DFT results

When CsBaF₃ [R3c] is calculated with r²SCAN, the volume of the unit cell (hexagonal axes, Z = 6) is 746.1 Å³.
When Ca2Cu2O5 [Pna21] is calculated with r2SCAN+U+rVV10, the conventional cell volume (36 atoms) is 451.8 Å³.
We ran PBE on B2 ZrRu [Pm3̄m] and found that its cell volume is 34.93 Å³ and its number of formula units Z is 1.
We ran PBEsol on Al₃In₃P₂N₃Sb [Pmm2] and found that its conventional cell volume is 218.2 Å³ and its number of atoms in the cell is 12.
When Dy2Sn2O7 [Fd-3m] is calculated with r2SCAN0, the volume of the unit cell is 1099 Å³, the number of atoms in the cell is 88 and the volume per atom is 12.49 Å³.
We ran PBEsol+D3 on ICl₃ (iodine trichloride) [P1̄] and found that its unit cell volume (8 atoms) is 209.5 Å³ and its volume per atom is 26.19 Å³.
When SnMoS₃Se [P3m1] is calculated with rev-vdW-DF2, the unit cell volume is 126.3 Å³ and the number of atoms in the cell is 6.
We ran PBEsol on Al₅N₃As₂ [C2] and found that its volume of the conventional unit cell is 286.0 Å³ and its number of formula units Z is 2.
We ran r2SCAN+rVV10 on LaCBr [C2/m] and found that its unit cell volume (Z = 4) is 302.3 Å³.
When In₂Ga₅P₇ [R3m] is calculated with PBEsol, the cell volume V (hexagonal axes) is 905.3 Å³ and the number of atoms in the cell is 42.
When YPtSb [F-43m] is calculated with vdW-DF3-opt2, the volume of the conventional unit cell is 284.2 Å³, the number of atoms in the cell is 12 and the volume per atom is 23.68 Å³.
When Sr₇MnZr₈(BO₃)₁₆ [R3̄] is calculated with r2SCAN0, the unit-cell volume (hexagonal axes) is 2849 Å³, the number of formula units Z is 3 and the volume per atom is 11.87 Å³.